* orthorhombic ZrSi2S6 in C222: optB86b-vdW unit cell volume 455.2 Å³, number of formula units Z 2
* tetragonal RbLaSn2O6 in I-42m: LDA unit cell volume 261.4 Å³, number of formula units Z 2, volume per atom 13.07 Å³
* orthorhombic CsK5Mg6F18 in Cmcm: r2SCAN+rVV10 unit cell volume 1561 Å³, number of formula units Z 4
* orthorhombic KBiTiVO6 in Pma2: r2SCAN volume of the unit cell 263.8 Å³, number of formula units Z 2, volume per atom 13.19 Å³
* hexagonal Pt2B in P6_3/mmc: MS2 cell volume (Z = 2) 74.82 Å³
* tetragonal Ba3TiO5 in I4/mcm: rigid-ion Morse (force field) conventional cell volume 648.1 Å³, number of formula units Z 4
* rhombohedral ScInN2 in R-3m: PBEsol conventional cell volume (hexagonal axes) 283.5 Å³, number of formula units Z 6
* Ni3Sn-type La3Al: r2SCAN cell volume V (8 atoms) 247.4 Å³
* rhombohedral Al10C3N6 in R3m: r2SCAN unit cell volume (hexagonal axes) 2462 Å³, number of formula units Z 12
* cubic Al31Bi in Pm-3m: r2SCAN cell volume V 531.8 Å³, number of formula units Z 1, volume per atom 16.62 Å³
* rhombohedral WCrN2 in R3: PET-OMat-S (machine-learned potential) unit cell volume (hexagonal axes, 36 atoms) 333.5 Å³
* tetragonal MgCd4Se2Te3 in I-4m2: PBEsol volume of the unit cell 626.1 Å³, number of formula units Z 2
* tetragonal NdBi2O4Cl in P4/mmm: r2SCAN unit cell volume (8 atoms) 140.0 Å³, volume per atom 17.50 Å³
* orthorhombic Ru2PtNi in Pmmm: PET-OMat-S (machine-learned potential) unit cell volume (4 atoms) 54.28 Å³, volume per atom 13.57 Å³
* orthorhombic potassium triniobate in Cmcm: HSE06 volume of the conventional unit cell (48 atoms) 728.6 Å³
* orthorhombic LiMg2AlS4 in Pmn2_1: r2SCANh cell volume (Z = 2) 340.6 Å³
* orthorhombic nickel monosilicide in Pmmn: PBE unit cell volume 46.82 Å³, number of atoms in the cell 4
* ReB2 in R-3m: HSE06 cell volume V (hexagonal axes) 158.1 Å³, number of formula units Z 6, volume per atom 8.782 Å³
* cubic In3AlP4 in P-43m: r2SCAN+rVV10 unit cell volume 192.7 Å³, number of formula units Z 1
* orthorhombic RhPt6Ga in Fmmm: r2SCAN unit cell volume (Z = 4) 478.7 Å³
* KMg4P3 in P4/mmm: r2SCAN unit cell volume 189.3 Å³, number of formula units Z 1
* trigonal Li2H6PtO6 in P-3: MACE-MPA-0+D3(BJ) (machine-learned potential) volume of the conventional unit cell 111.6 Å³, number of formula units Z 1
* TiW2CrN2 in P4mm: MACE-MPA-0 (machine-learned potential) cell volume 67.35 Å³, number of atoms in the cell 6
* Pm in Fm-3m: LDA unit cell volume (4 atoms) 123.0 Å³
* δ-yttrium(II) hydride: PET-MAD (a learned potential that was trained on r2SCAN), at its own relaxed structure and not DFT's unit cell volume 141.7 Å³, number of formula units Z 4
* tetragonal AuTlTe2 in I-42d: PET-MAD-S 1.6 (machine-learned potential) unit-cell volume 554.7 Å³, number of atoms in the cell 16
* gamma titanium monoaluminide: r2SCAN unit-cell volume 32.11 Å³, number of atoms in the cell 2, volume per atom 16.05 Å³
* Gd3Pt2In3 in P-62m: SevenNet-0 (machine-learned potential) unit cell volume 194.4 Å³, number of atoms in the cell 8
* tetragonal AgCuAl2Te4 in I-42m: PET-OMat-S+D3(BJ) (machine-learned potential) unit cell volume (Z = 2) 454.0 Å³
* monoclinic Rb2SrP2O7 in C2/c: r2SCAN unit cell volume (48 atoms) 780.5 Å³
* orthorhombic Ti2PtAl3 in Cmmm: PBEsol unit cell volume (Z = 2) 181.5 Å³
* monoclinic Au2CuAgS8 in P2: r2SCAN unit cell volume (12 atoms) 238.6 Å³, volume per atom 19.88 Å³